r2SCAN+U shifted to the HSE06 gap run on FeLi2O6Pu [R3] finished: computed absorption onset energy minus bandgap = 0.21 eV, energy at which direct absorption first reaches 10 per micrometre = 2.68 eV, α at 589 nm (direct transitions only) = 0.00 per μm, maximum theoretical PV efficiency for a 0.5-micrometer-thick absorber (direct absorption only) = 12.0 %
r2SCAN shifted to the HSE06 gap run on AgBa3O9Ta2 [C2/m] finished: computed absorption onset energy minus bandgap = 0.16 eV, energy at which direct absorption first reaches 10 per micrometre = 2.12 eV, α at 589 nm (direct transitions only) = 9.3 per μm, maximum theoretical PV efficiency for a 0.5-micrometer-thick absorber (direct absorption only) = 18.8 %
r2SCAN shifted to the HSE06 gap run on Ag2F9MgRb3 [P-3m1] finished: computed absorption onset energy minus bandgap = 0.01 eV, energy at which direct absorption first reaches 10 per micrometre = 0.71 eV, α at 589 nm (direct transitions only) = 25 per μm, maximum theoretical PV efficiency for a 0.5-micrometer-thick absorber (direct absorption only) = 9.4 %
r2SCAN+rVV10 shifted to the HSE06 gap run on AlSbTeZn [R3m] finished: computed absorption onset energy minus bandgap = 0.31 eV, energy at which direct absorption first reaches 10 per micrometre = 3.12 eV, α at 589 nm (direct transitions only) = 0.22 per μm, maximum theoretical PV efficiency for a 0.5-micrometer-thick absorber (direct absorption only) = 14.7 %